Q: What does r2SCAN+rVV10 give for bismuth hafnium telluride (BiHfTe) (space group R-3m)?
A: The distance to the convex hull is 115 meV/atom, the E_coh is 4.39 eV per atom, the density of states at the Fermi energy is 0.44 per eV per atom, the Sommerfeld constant without mass enhancement is 3.12 mJ/(mol K²), the ρ_calc is 9.60 g/cm3 and the ΔHf (incl. SOC) is -0.487 eV per atom.

Task: estimate the r2SCAN result for CaAg2TeS4 (space group Imma).
Answer: distance to the convex hull 103 meV/atom, E_coh 3.32 eV per atom, density of states at the Fermi energy 0.05 per eV per atom, Sommerfeld constant without mass enhancement 0.96 mJ/(mol K²), ρ_calc 4.98 g/cm3 and ΔHf (incl. SOC) -0.573 eV per atom

Q: What does r2SCAN give for Y2PtAg intermetallic (space group Pmc2_1)?
A: The distance to the convex hull is 11 meV/atom, the E_coh is 5.04 eV per atom, the density of states at the Fermi energy is 0.59 per eV per atom, the Sommerfeld constant without mass enhancement is 5.60 mJ/(mol K²), the ρ_calc is 8.60 g/cm3 and the ΔHf (incl. SOC) is -0.829 eV per atom.

Q: What does r2SCAN give for Ba3CaAu intermetallic (space group Pm-3m)?
A: The distance to the convex hull is 68 meV/atom, the E_coh is 2.62 eV per atom, the density of states at the Fermi energy is 0.71 per eV per atom, the Sommerfeld constant without mass enhancement is 8.40 mJ/(mol K²), the ρ_calc is 4.00 g/cm3 and the ΔHf (incl. SOC) is -0.302 eV per atom.